## Pb4Cd2Te5Se (C2/m)
r²SCAN results
mean interatomic distance between selenium and its 6 nearest neighbouring atoms: 3.089 Å
mean interatomic distance between tellurium and its 6 nearest neighbouring atoms: 3.189 Å